Calculated properties

DFT-PBEsol run on CuCeO3 (space group R-3c) finished: unit cell volume (hexagonal axes, 30 atoms) = 336.5 Å³
DFT-r2SCAN run on Ag3SiTe4 (space group Pmn21) finished: unit cell volume (16 atoms) = 485.9 Å³
DFT-r2SCAN run on NiLiGe (space group P6_3/mmc) finished: unit cell volume = 74.82 Å³, number of atoms in the cell = 6, volume per atom = 12.47 Å³
DFT-HSE06 run on RaBa2Po3O9 (space group P-3m1) finished: unit cell volume (Z = 1) = 258.2 Å³
DFT-r2SCAN run on Na2MgZrSeS3 (space group Pm) finished: unit cell volume = 166.2 Å³, number of formula units Z = 1
DFT-PBEsol run on GaTh (space group Pm-3m) finished: unit cell volume = 48.65 Å³, number of atoms in the cell = 2, volume per atom = 24.32 Å³
DFT-PBEsol run on LiPtTi4 (space group P4/mmm) finished: unit cell volume (Z = 1) = 97.80 Å³, volume per atom = 16.30 Å³
DFT-PBEsol run on Ga4Bi2O9 (space group Pbam) finished: unit cell volume (30 atoms) = 390.6 Å³
r2SCAN-L run on HgTe (space group F-43m) finished: unit cell volume (Z = 4) = 291.5 Å³, volume per atom = 36.44 Å³
DFT-r2SCAN run on AgGd15Ca8O32 (space group C2/m) finished: unit cell volume (112 atoms) = 1829 Å³
PET-OMat-S (machine-learned potential) run on Co6TaSi6 (space group P6/mmm) finished: unit cell volume (Z = 1) = 153.5 Å³
HSEsol+SOC run on Mo2W3Ta2 (space group R-3m) finished: unit cell volume (hexagonal axes, Z = 3) = 334.3 Å³
PET-OMat-S (machine-learned potential) run on HfZr2N (space group Immm) finished: unit cell volume = 144.6 Å³, number of atoms in the cell = 8
DFT-r2SCAN run on TaHf5Ge4 (space group P4/m) finished: unit cell volume (Z = 1) = 182.9 Å³
r2SCAN+U run on V2IBr5 (space group Cm) finished: unit cell volume = 494.9 Å³, number of formula units Z = 2
rVV10 run on InGe2GaSe5 (space group P3m1) finished: unit cell volume (Z = 1) = 218.6 Å³
DFT-r2SCAN run on Bi2CaO6 (space group P-31m) finished: unit cell volume (Z = 1) = 132.6 Å³, volume per atom = 14.73 Å³
DFT-r2SCAN run on 3R-ScAgO2 finished: unit cell volume (hexagonal axes) = 165.4 Å³, number of formula units Z = 3
LDA+SOC run on KFrBr2 (space group R-3m) finished: unit cell volume (hexagonal axes, Z = 3) = 464.5 Å³, volume per atom = 38.71 Å³
r2SCAN+rVV10 run on C11H12N2O9 (space group P-1) finished: unit cell volume = 605.2 Å³, number of formula units Z = 2, volume per atom = 8.900 Å³
DFT-r2SCAN run on Ca3PBr2Cl (space group P4/mmm) finished: unit cell volume = 196.4 Å³, number of atoms in the cell = 7, volume per atom = 28.06 Å³
rigid-ion Morse (force field) run on ZrSc2BaO6 (space group I-42m) finished: unit cell volume = 260.1 Å³, number of formula units Z = 2, volume per atom = 13.00 Å³
DFT-r2SCAN run on Ni12Sc2P7 (space group P-6) finished: unit cell volume = 246.3 Å³, number of formula units Z = 1, volume per atom = 11.73 Å³
MACE-MPA-0 (machine-learned potential) run on ordered Mg0.6Zn0.4Se (space group C2/m) finished: unit cell volume = 404.3 Å³, number of atoms in the cell = 20
DFT-r2SCAN run on Ca2AuGa (space group Amm2) finished: unit cell volume = 205.9 Å³, number of formula units Z = 2
DFT-r2SCAN run on Pd4Cu3Ag2 (space group C2/m) finished: unit cell volume = 258.3 Å³, number of formula units Z = 2, volume per atom = 14.35 Å³
DFT-r2SCAN run on SrH2GeO4 (space group I-42d) finished: unit cell volume (32 atoms) = 362.5 Å³
PET-OMAD-S (machine-learned potential) run on Nb3In (space group P63/mmc) finished: unit cell volume = 147.4 Å³, number of formula units Z = 2
DFT-r2SCAN run on Au4ScZr3 (space group I4mm) finished: unit cell volume (Z = 2) = 318.1 Å³, volume per atom = 19.88 Å³
DFT-PBEsol run on Ge2SnSiO8 (space group Imm2) finished: unit cell volume (24 atoms) = 233.8 Å³
PET-OMat-S (machine-learned potential) run on W2TaSi6 (space group C2/m) finished: unit cell volume = 252.5 Å³, number of atoms in the cell = 18
r2SCAN+rVV10 run on Zn4Cd3Se7 (space group R3m) finished: unit cell volume (hexagonal axes, 42 atoms) = 1045 Å³, volume per atom = 24.88 Å³